{"compound": "LaMn2", "space_group": "P4/nmm", "method": "r2SCAN+rVV10", "volume of the conventional unit cell (6 atoms) [Å³]": 141.3}